DFT results

Hf<sub>2</sub>TiSi<sub>2</sub> (space group P4/mbm, tetragonal), (101) slab, film thickness 11.3 Å by SevenNet-0 (machine-learned potential) → E<sub>surf</sub> 2.23 J m-2
KPb<sub>12</sub>MoS<sub>14</sub> (space group P1, triclinic), (130) slab by r²SCAN+rVV10 → E<sub>surf</sub> 0.42 J m-2
Mn2FeGa3 (space group P4/mmm), (110) surface by r²SCAN → E<sub>surf</sub> 1.31 J m-2
CaY2BeO5 (space group Pnma), (011) surface by r²SCAN → E<sub>surf</sub> 1.17 J m-2
RbSbBrF<sub>3</sub> (space group P-1, triclinic), (010) slab, F termination above Rb by r²SCAN → E<sub>surf</sub> 0.18 J m-2
PbBiVO5 (space group C2/m), (110) surface, ending in Bi over O by r²SCAN → E<sub>surf</sub> 0.32 J m-2
Ti2CuAuSi2 (space group Pmc21), (010) surface by r²SCAN → E<sub>surf</sub> 1.85 J m-2
Al (space group P4<sub>1</sub>32, cubic), (001) slab, film thickness 6.9 Å by LDA (remark: doubtful: it includes the strain energy of another functional's geometry) → E<sub>surf</sub> 1.03 J m-2; vs experiment: Al (Fm-3m): mean surface energy = 0.98 J/m² (solid-vapor surface)
WNi<sub>2</sub> (space group P6/mmm, hexagonal), (10-10) slab, film thickness 3.5 Å by GGA-PBEsol → E<sub>surf</sub> 3.16 J m-2
CaMn4Fe3O12 (space group Im-3), (110) surface by r²SCAN → E<sub>surf</sub> 1.06 J m-2
beta-GaGeTe, (10-11) slab by r²SCAN+D4 (remark: may be polar) → E<sub>surf</sub> 0.79 J m-2
Al<sub>2</sub>AsSe (space group P4/mmm, tetragonal), (101) slab by r²SCAN → E<sub>surf</sub> 0.21 J m-2
TaOI<sub>2</sub>Br (space group C2/m, monoclinic), (201) slab by r²SCAN+rVV10 → E<sub>surf</sub> 0.17 J m-2
NaHgPS<sub>4</sub> (space group I-4, tetragonal), (100) slab, film thickness 6.3 Å by LDA (remark: doubtful: it includes the strain energy of another functional's geometry) → E<sub>surf</sub> 0.21 J m-2
CaZn<sub>2</sub>P<sub>2</sub> (space group P-3m1, trigonal), (0001) slab by r²SCAN+rVV10 → E<sub>surf</sub> 0.73 J m-2
Hf<sub>2</sub>MoAl<sub>3</sub> (space group R-3m, rhombohedral), (21-31) slab by r²SCAN → E<sub>surf</sub> 2.08 J m-2
YZrB4 (space group P6/mmm), (11-20) surface, 8.0 Å film by GGA-PBEsol → E<sub>surf</sub> 3.10 J m-2
ordered Sn<sub>0.25</sub>Ge<sub>0.75</sub> (space group P-4m2, tetragonal), (112) slab by r²SCAN+rVV10 → E<sub>surf</sub> 1.07 J m-2
SrAl<sub>2</sub>Te<sub>4</sub> (space group P4/nbm, tetragonal), (100) slab, film thickness 12.3 Å by LDA (remark: doubtful: it includes the strain energy of another functional's geometry) → E<sub>surf</sub> 0.34 J m-2
Sr<sub>3</sub>MgAs<sub>6</sub>O<sub>18</sub>I<sub>2</sub> (space group R3, rhombohedral), (0001) slab by r²SCAN+rVV10 → E<sub>surf</sub> 0.08 J m-2
Mn<sub>5</sub>FeGe<sub>3</sub> (space group P6<sub>3</sub>/mcm, hexagonal), (10-10) slab by r²SCAN → E<sub>surf</sub> 1.07 J m-2
(001) SmCu₂Ge₂ surface (space group I4/mmm), terminated by a half-occupied layer of Sm, with Ge beneath by r²SCAN → E<sub>surf</sub> 1.53 J m-2
YNi<sub>6</sub>Si<sub>4</sub> (space group P-6m2, hexagonal), (20-21) slab, spin-restricted by r²SCAN → E<sub>surf</sub> 1.71 J m-2
SrNiSn2 (space group Cmcm), (110) surface, no spin by r²SCAN+rVV10 → E<sub>surf</sub> 0.90 J m-2